First-principles data

compound	space group	system	theory	remark	result
tetragonal CrMnGa	I4mm	-	r2SCAN meta-GGA	-	product of resistivity and electron mean free path along the least favourable axis 29.7 ×10⁻¹⁶ Ω m²
monoclinic SrCl<sub>2</sub>·2H<sub>2</sub>O	C2/c	electrons as charge carriers	r²SCAN + SOC	-	thermopower at 300 K for a doping level of 1e+18 cm⁻³ -378 uV/K; thermopower at 300 K for a doping level of 1e+19 cm⁻³ -190 uV/K; thermopower at 300 K for a doping level of 1e+20 cm⁻³ -57 uV/K
tetragonal SrCaPd<sub>5</sub>As<sub>2</sub>	P4/mmm	-	r2SCAN meta-GGA	-	Ca quadrupolar coupling constant C<sub>Q</sub> (absolute value) 0.774 MHz; highest nuclear quadrupole resonance frequency of calcium 0.166 MHz; EFG V<sub>zz</sub> (As) 15.4 ×10²¹ V/m²; η<sub>Q</sub>(As) 0.00; As quadrupolar coupling constant C<sub>Q</sub> (absolute value) 116 MHz; highest nuclear quadrupole resonance frequency of arsenic 57.9 MHz
Fm-3m Al(100) on I-42d CuAlTe2(103), fit 4	-	-	r²SCAN+rVV10	-	shortest distance across the interface 2.34 Å; interfacial dipole -0.559 eV
monoclinic Sc<sub>2</sub>NiGe<sub>2</sub>	C2/m	-	r2SCAN meta-GGA	-	product of resistivity and electron mean free path along the least favourable axis 27.5 ×10⁻¹⁶ Ω m²; degree of transport spin polarisation 18 %
SnGe2F6	C2/c	-	r²SCAN+rVV10	-	electron effective mass in a direction tilted 6 degrees from the a axis 0.91 mₑ; electron effective mass along [010] 1.1 mₑ; electron effective mass at 6° from c* 1.4 mₑ
orthorhombic MgHg<sub>2</sub>Se<sub>3</sub>	Cmc2<sub>1</sub>	-	GGA-PBEsol	-	calculated E<sub>g</sub>^dir 0.216 eV
rhombohedral LiAg<sub>2</sub>InCl<sub>6</sub>	R3	-	r2SCAN meta-GGA	-	minimum Li–Cl interatomic distance 2.51 Å; minimum In–Cl interatomic distance 2.53 Å; minimum Ag–Cl interatomic distance 2.61 Å
monoclinic AgInGe<sub>2</sub>O<sub>6</sub>	C2/c	-	r²SCAN shifted to the HSE06 gap	-	refractive index at 589 nm in a direction 38° from the a axis 1.94; n (E ∥ b, λ = 589 nm) 1.99; n (λ = 589 nm, E at 47° to c) 2.01
amorphous Si63Y25Al12 oxide	-	-	r²SCAN+rVV10	a learned potential made the glass	volumetric mass density 3.09 g/cm3
triclinic CaBiO(PO<sub>4</sub>)	P-1	(001) surface, O termination above Bi, from the bulk band edges	HSE06 hybrid DFT	-	surface EA 1.58 eV
orthorhombic La<sub>2</sub>Fe<sub>5</sub>C<sub>4</sub>	Fmmm	-	r2SCAN meta-GGA	-	La magnetic moment -0.11 μB